Calculated properties

When Mg₂TiSn in P4/mmm is calculated with r2SCAN meta-GGA, the product of resistivity and electron mean free path along the least favourable axis is 61.7 ×10⁻¹⁶ Ω m². We ran r2SCAN meta-GGA on SrIrGa2 in R-3m and found that its product of resistivity and electron mean free path along the least favourable axis is 94.9 ×10⁻¹⁶ Ω m². We ran r2SCAN meta-GGA on Zr2Ta4In3C3 in C2/c and found that its product of resistivity and electron mean free path along the least favourable axis is 45.1 ×10⁻¹⁶ Ω m². When Zr5In2Ge2 in Cmce is calculated with r2SCAN meta-GGA, the product of resistivity and electron mean free path along the least favourable axis is 75.0 ×10⁻¹⁶ Ω m². We ran r2SCAN meta-GGA on Ba₂Ni₄Ga₃Sn in P4̄m2 and found that its product of resistivity and electron mean free path along the least favourable axis is 47.4 ×10⁻¹⁶ Ω m². We ran r2SCAN+rVV10 on Sr₂Ca₃Sb₃ in P6₃/mcm and found that its product of resistivity and electron mean free path along the least favourable axis is 452 ×10⁻¹⁶ Ω m² and its transport spin polarization is 14 %. When Sc₅Pt₃ in P6₃/mcm is calculated with r2SCAN meta-GGA, the product of resistivity and electron mean free path along the least favourable axis is 27.2 ×10⁻¹⁶ Ω m². We ran r2SCAN meta-GGA on ZrCoIn in P6̄2m and found that its product of resistivity and electron mean free path along the least favourable axis is 37.3 ×10⁻¹⁶ Ω m² and its transport spin polarization is 11 %.